Simulation summary

[PBEsol] CdLa2Ba (No. 99): elastic tensor component C33 = 34.78 GPa, elastic tensor component C44 = 21.02 GPa, directionally averaged bare plasma frequency = 3.742 eV, ħω_p,ab = 3.968 eV, free-carrier plasma energy in the c direction = 3.245 eV, direction-averaged ρλ = 14.15 10⁻¹⁶ Ω m²
[PBEsol] In3Sc2Y (No. 123): elastic tensor component C33 = 83.12 GPa, elastic tensor component C44 = 58.66 GPa, directionally averaged bare plasma frequency = 2.927 eV, ħω_p,ab = 3.116 eV, free-carrier plasma energy in the c direction = 2.508 eV, direction-averaged ρλ = 26.54 10⁻¹⁶ Ω m²
[r2SCANh] monazite CePO4: elastic tensor component C33 = 190 GPa, elastic tensor component C44 = 52.5 GPa, elastic tensor component C66 = 48.1 GPa
[PBEsol] Ti2Ir3CuSi4 (P-4m2): elastic tensor component C33 = 345.7 GPa, elastic tensor component C44 = 43.84 GPa, Poisson's ratio (Hill) = 0.410
[SOGGA] HgCd2PbSe4 (No. 121): elastic tensor component C33 = 54.42 GPa, elastic tensor component C44 = 3.24 GPa, highest Γ-point phonon frequency of the simulation cell = 177.8 cm⁻¹, Poisson's ratio (Hill) = 0.450, v_L (polycrystal) = 2.894 km s⁻¹, transverse acoustic velocity v_T in polycrystalline form = 0.874 km s⁻¹
[PBEsol] Ta2HfN (No. 129): elastic tensor component C33 = 360.8 GPa, elastic tensor component C44 = 85.99 GPa, Poisson's ratio (Hill) = 0.340, v_L (polycrystal) = 4.657 km s⁻¹, transverse acoustic velocity v_T in polycrystalline form = 2.294 km s⁻¹, elastic Debye temperature θ_D = 312.2 K
[PBEsol] K2CuIrH6 (P-3m1): elastic tensor component C33 = 167.5 GPa, elastic tensor component C44 = 2.98 GPa, Poisson's ratio (Hill) = 0.296
[PBEsol] NbZrAs2 (No. 186): elastic tensor component C33 = 213.8 GPa, elastic tensor component C44 = 129.8 GPa, Poisson's ratio (Hill) = 0.295, v_L (polycrystal) = 5.642 km s⁻¹, transverse acoustic velocity v_T in polycrystalline form = 3.044 km s⁻¹, elastic Debye temperature θ_D = 380.8 K